Simulation summary

[r²SCAN] cubic NiPd₇ (#225): volume of the unit cell = 465.0 Å³, number of atoms in the cell = 32
[Stillinger-Weber (force field)] rhombohedral ordered Cd₀.₇₅Hg₀.₂₅S₀.₅Se₀.₅ (#160): cell volume V (hexagonal axes, 24 atoms) = 631.9 Å³
[r²SCAN] tetragonal MnTa₄W (#123): volume of the unit cell (6 atoms) = 98.22 Å³, volume per atom = 16.37 Å³
[SevenNet-l3i5 (machine-learned potential)] monoclinic Cr₄MoV₄ (#8): conventional cell volume (18 atoms) = 229.3 Å³, volume per atom = 12.74 Å³
[r²SCAN] Zr2VWCo2Si4 (C222): unit cell volume (20 atoms) = 299.5 Å³
[r²SCAN] double perovskite MgO₆Sr₂W (#87): unit cell volume (Z = 2) = 246.8 Å³, volume per atom = 12.34 Å³
[PET-MAD-S 1.6 (machine-learned potential)] Rb2AgInCl6 double perovskite (Fm-3m): conventional cell volume = 1130 Å³, number of atoms in the cell = 40, volume per atom = 28.25 Å³
[r²SCAN] orthorhombic O₆SbSnY (#33): volume of the conventional unit cell (Z = 4) = 444.2 Å³
[PBE+D3(BJ)] 1T-SnSe2 (P-3m1): volume of the unit cell = 76.39 Å³, number of formula units Z = 1
[PET-OMAD-S+D3(BJ) (machine-learned potential)] GaCl2Br (C2/m): volume of the unit cell (16 atoms) = 450.1 Å³
[DFT-LDA] trigonal MgPbSe₂ (#156): cell volume V = 122.6 Å³, number of formula units Z = 1, volume per atom = 30.64 Å³
[r2SCAN+rVV10] hexagonal Be₂Se₃Zn (#169): unit-cell volume (36 atoms) = 673.9 Å³